formula & space group & theory & remark & CO adsorption energy (HSE06+D4) [eV] \\
\hline
Li$_8$Th$_3$ZrTe$_{12}$(001) surface & #3 & the study of adsorption in HSE06+D4 (starting from r²SCAN's structures) & on one of two sides that nearly tie & -0.40 \\